Calculated properties

[DFT-r2SCAN] Sr2Pd6GaGe in C2/m: volume of the conventional unit cell (Z = 2) = 415.6 Å³, volume per atom = 20.78 Å³
[DFT-r2SCAN] Ba3Mg2Zn4 in C2/m: volume of the conventional unit cell (Z = 2) = 556.9 Å³
[rev-vdW-DF2] LiGaSe2 in I-42d: volume of the conventional unit cell = 380.1 Å³, number of formula units Z = 4
[PET-OMAD-S (machine-learned potential)] Nb3AlC2 in P63/mmc: volume of the conventional unit cell (Z = 2) = 159.3 Å³, volume per atom = 13.27 Å³
[r2SCAN+D3] LaOs4Sb12 in Im-3: volume of the conventional unit cell = 809.2 Å³, number of atoms in the cell = 34, volume per atom = 23.80 Å³
[optB88-vdW] GaSb3STe5 in R3m: volume of the conventional unit cell (hexagonal axes, 30 atoms) = 918.9 Å³, volume per atom = 30.63 Å³
[DFT-PBE] B2NP in R3m: volume of the conventional unit cell (hexagonal axes) = 106.5 Å³, number of atoms in the cell = 12
[AM05] Y3InN in Pm-3m: volume of the conventional unit cell = 108.9 Å³, number of atoms in the cell = 5